Calculated properties

Compound	Space group	Case	Functional	Remark	ΔH_f (E_F = E_VBM + E_g/2) [eV]
KCuZrSe3	Cmcm	Cu on Zr's site, in the growth that favours it most	r2SCAN with HSE06 band edges	further charges may be stable	0.48
Ra2SrSe3	P-3m1	Ra vacancy, in the growth that favours it most	r2SCAN+rVV10 with HSE06 band edges	-	1.32